DFT results

Formula  Symmetry  Theory  Volume [Å^3/atom]
Zr2TiS2Se4  P3m1, trigonal  HSE06+D3(BJ)  21.8